First-principles data

According to r2SCAN+U+rVV10 shifted to the HSE06 gap, RbMnBr4 in C2/c has a calculated absorption edge offset above Eg of 0.30 eV, an E_onset (direct absorption, α = 10/μm) of 1.09 eV, a direct contribution to the absorption coefficient at 589 nm of 20 per μm and an ideal PCE at 0.5 μm absorber thickness (direct transitions only) of 19.1 %.